First-principles data

Zn5Te4Se in P3m1, No. 156 | r2SCAN meta-GGA | unit cell volume 548.2 Å³ | number of formula units Z 2 | volume per atom 27.41 Å³
RbNaSc2O4 in P63/mmc | HSE06 hybrid DFT | unit-cell volume 209.8 Å³ | number of formula units Z 2
In2PbO4 in Ama2, No. 40 | r2SCAN meta-GGA | unit cell volume 518.4 Å³ | number of atoms in the cell 28
AlAs in P42/mnm, No. 136 | DFT-LDA | unit cell volume (8 atoms) 190.1 Å³ | volume per atom 23.76 Å³
Pb2MgS3 in Pmn21, No. 31 | DFT (PBEsol) | unit cell volume (Z = 2) 286.6 Å³
Al2GaBAs4 in P3m1, No. 156 | GFN1-xTB (tight binding) | volume of the conventional unit cell 160.4 Å³ | number of atoms in the cell 8 | volume per atom 20.05 Å³
YZrZn6 in P-6m2 | MACE-MPA-0 (machine-learned potential) | unit-cell volume 140.4 Å³ | number of formula units Z 1 | volume per atom 17.55 Å³
BaCd2N2 in P-3m1 | SCAN | cell volume 89.59 Å³ | number of formula units Z 1